Computed values

With r²SCAN, we obtain for BaSrBiF [P4/nmm] a mass per unit volume of 5.683 g/cc, a nearest-neighbor distance averaged over all atoms of 3.041 Å, an a of 5.164 Å, a unit-cell edge length c of 9.926 Å and an average distance from the Sr site to its 8 nearest neighbors of 3.490 Å.
Calculations on SrZnAs2O7 [P21/c] with r²SCAN yield a mass per unit volume of 4.55 g/cc, a decomposition energy ΔE_d (compound minus competing phases) of -2 meV atom⁻¹ and an atomization energy per atom of 4.53 eV/atom.
Calculations on Ge2TaO6 [C2] with r²SCAN yield a mass per unit volume of 5.89 g/cc, a decomposition energy ΔE_d (compound minus competing phases) of 65 meV atom⁻¹ and an atomization energy per atom of 5.84 eV/atom.
With r²SCAN, we obtain for TaNi6Cd [P4/mmm] a mass per unit volume of 10.98 g/cc, a nearest-neighbor distance averaged over all atoms of 2.549 Å, an a of 3.662 Å, a unit-cell edge length c of 7.280 Å and an average distance from the Cd site to its 12 nearest neighbors of 2.616 Å.
With r2SCAN+rVV10, we obtain for amorphous Al50Li25Si13P12 oxide (remark: a learned potential made the glass) a mass density ρ_m of 2.779 g/cc, a Young's modulus of 110.587 GPa, a mean coordination of the cations of 4.262, a mean bond length ⟨d⟩ of 1.803 Å and an energy of formation from the elements of -2.960 eV/atom.
Calculations on KNb2O4F2 [P3_221] with r²SCAN yield a mass per unit volume of 4.22 g/cc, a decomposition energy ΔE_d (compound minus competing phases) of 38 meV atom⁻¹, an atomization energy per atom of 5.96 eV/atom and a DOS(E_F) of 0.27 per eV per atom.
With r2SCAN+rVV10, we obtain for amorphous 60.8ZrO2–26.6Ta2O5–12.7HfO2 (mol%) (remark: a learned potential made the glass) a dens. of 7.15 g/cc.
Calculations on Mn2Co3Si [P63/mmc] with r²SCAN yield a mass per unit volume of 7.16 g/cc, a decomposition energy ΔE_d (compound minus competing phases) of 120 meV atom⁻¹, an atomization energy per atom of 4.49 eV/atom and a DOS(E_F) of 0.56 per eV per atom.